{"compound": "NiAu2Zn3", "space_group": "P4/mmm", "method": "DFT (PBEsol)", "ΔEf [eV/atom]": -0.23}
{"compound": "SrPt2In3", "space_group": "Cmcm", "method": "r2SCAN meta-GGA", "ΔEf [eV/atom]": -0.67}
{"compound": "Cd2In2O5", "space_group": "R3m", "method": "r2SCAN meta-GGA", "ΔEf [eV/atom]": -1.50}
{"compound": "FeInF6", "space_group": "R-3m", "method": "DFT (PBEsol)", "remark": "not the ground state", "ΔEf [eV/atom]": -1.95}
{"compound": "TiTa2Se7", "space_group": "C2/m", "method": "r2SCAN+D4", "ΔEf [eV/atom]": -0.94}
{"compound": "YPd2Al5", "space_group": "Immm", "method": "r2SCAN meta-GGA", "ΔEf [eV/atom]": -0.71}
{"compound": "CaWN2", "space_group": "P63/mmc", "method": "r2SCAN meta-GGA", "ΔEf [eV/atom]": -1.10}
{"compound": "Be19B2C9", "space_group": "P63mc", "method": "r2SCANh", "ΔEf [eV/atom]": -0.24}
{"compound": "CuInGa", "space_group": "F-43m", "method": "r2SCAN meta-GGA", "ΔEf [eV/atom]": -0.05}
{"compound": "MoP", "space_group": "I41md", "method": "r2SCAN meta-GGA", "ΔEf [eV/atom]": -0.66}
{"compound": "Hf2ZrGe2", "space_group": "P4/mbm", "method": "optB88-vdW", "remark": "doubtful: it includes the strain energy of another functional's geometry", "ΔEf [eV/atom]": -0.66}
{"compound": "ordered Mg0.8Zn0.2O", "space_group": "I4/m", "method": "SevenNet-l3i5 (machine-learned potential)", "ΔEf [eV/atom]": -2.43}